DFT results

1. NbFe2Co8 (C2/m): PBEsol conventional cell volume 242.2 Å³, number of atoms in the cell 22, volume per atom 11.01 Å³
2. LaUCd2Sb2O2 (P4mm): r2SCAN conventional cell volume (Z = 1) 180.2 Å³
3. Rh2SbAs (P21/m): r2SCAN conventional cell volume 137.3 Å³, number of atoms in the cell 8
4. cubic ScB12: r2SCAN conventional cell volume (52 atoms) 404.6 Å³, volume per atom 7.780 Å³
5. GaAlSb2 (P-4m2): HSE06 conventional cell volume (4 atoms) 116.5 Å³
6. BaSrCdSb2 (Cmc2_1): PBEsol conventional cell volume (20 atoms) 682.5 Å³, volume per atom 34.12 Å³
7. TiWMoCr (F-43m): r2SCAN conventional cell volume 239.2 Å³, number of formula units Z 4
8. SnO2 (C222_1): PBE conventional cell volume 564.6 Å³, number of formula units Z 8